Computed values

Calculations on intermetallic HfZrTiNb in P4mm, #99 with r²SCAN yield an energy above the ground-state hull of 105 meV atom⁻¹, an E_coh of 5.70 eV/atom, a DOS at the Fermi level of 1.26 per eV per atom, a bare Sommerfeld coefficient of 11.84 mJ/(mol K²), a theoretical density of 8.39 g cm⁻³ and a SOC-corrected formation energy of 0.084 eV/atom.